Simulation summary

Compound; Symmetry; Theory; Result
NaMoOF2; C2/c; r2SCAN meta-GGA; volume of the conventional unit cell (Z = 4) 250.4 Å³
B2NP; P-6m2; optB88-vdW; "cell volume V 50.36 Å³; number of formula units Z 1"
alpha-cristobalite silicon dioxide; -; non-SCC DFTB (tight binding); "unit cell volume 162.3 Å³; number of formula units Z 4"
BaLa2O4; Pnma; r2SCAN meta-GGA; "unit cell volume 502.0 Å³; number of formula units Z 4; volume per atom 17.93 Å³"